Simulation summary

Experiment gives Bi4Si3O12 (I-43d) a linear thermal expansion coefficient of 7.09 10⁻⁶/K (ceramic, sintered at 900 °C). We ran DFT (r2SCAN) on Bi4Si3O12 in I-43d and found that its mean linear thermal expansion (100 K) is 3.7 ppm/K, its mean linear thermal expansion (200 K) is 5.4 ppm/K, its mean linear thermal expansion (300 K) is 6.2 ppm/K, its mean linear thermal expansion (400 K) is 6.7 ppm/K, its mean linear thermal expansion (500 K) is 7.1 ppm/K and its mean linear thermal expansion (700 K) is 7.4 ppm/K.

We ran DFT (r2SCAN) on Sc2Ni4Pd2B in P4/mmm and found that its states at the Fermi level is 0.54 per eV per atom.

We ran r²SCAN+rVV10 on Mg4CdTe5 in P3m1 and found that its bulk modulus is 39 GPa.

When Ca3SbBO3 in P63/mmc is calculated with DFT (r2SCAN), the isochoric specific heat at 298 K is 0.510 J/(g K).

We ran DFT (r2SCAN) on Ti2Pd2Zn3 in C2/m and found that its shear modulus is 53.3 GPa, its Young's modulus is 140 GPa, its Poisson ratio is 0.32, its density is 7.87 g/cm³, its hydrostatic bulk modulus is 125 GPa and its universal anisotropy index is 1.0.

We ran MS2 on NbAl in Fd-3m (lattice fixed to that of WAl) and found that its density of states within about 0.2 eV of the Fermi level is 0.736 states/eV per atom and its mean Fermi velocity is 4.086 10⁵ m/s.

When C17H13F3O2S in P-1 is calculated with hybrid DFT (HSE06), the calculated band gap is 3.50 eV.

We ran DFT (r2SCAN) on Li2Mg2Ga in Cmcm and found that its energy given off on taking up solid Mg is 0.00 eV per Mg atom and its mass that the first step takes up as Mg is 4108.6 %.